Computed values

[DFT (r2SCAN)] Fe₂Co [Cmmm]: bulk modulus B = 197 GPa
[DFT (r2SCAN)] Ca2ZrPt7P3 [I-4m2]: bulk modulus B = 163 GPa
[DFT (r2SCAN)] La3Zn3Al [C2/m]: bulk modulus B = 48 GPa
[PET-MAD-S 1.6+D3(BJ) (machine-learned potential)] KGaGe [P6₃/mmc]: bulk modulus B = 34 GPa
[DFT (PBEsol)] Ba2SrPbTe4 [P2/m], on the lattice of Ba2SrCaTe4: bulk modulus B = 38 GPa
[DFT (r2SCAN)] BaPd₂F₁₁ [I4/mcm]: bulk modulus B = 40 GPa
[DFT (r2SCAN)] TaNi3Ir4 [I4/mmm]: bulk modulus B = 282 GPa
[B3PW91] Y₂Se₃ (yttrium(III) selenide) [R3̄c]: bulk modulus B = 63 GPa
[DFT (r2SCAN)] VRh [Cmmm]: bulk modulus B = 226 GPa
[DFT (r2SCAN)] Mg2Pd9Zn [P4/mmm]: bulk modulus B = 151 GPa
[DFT (PBEsol)] RbMgCuSe2 [Cmme]: bulk modulus B = 22 GPa
[DFT (r2SCAN)] LaTiPt2Zn [I-4m2]: bulk modulus B = 124 GPa